Within PBE+D3(BJ), ordered HfS₀.₇₅Se₁.₂₅ (Cm) (remark: doubtful) is found to have a mean electron mass of 0.45 m_e.

Within r2SCAN+rVV10, CsHgCl₃ (P3₂21) is found to have a mean electron mass of 0.46 m_e.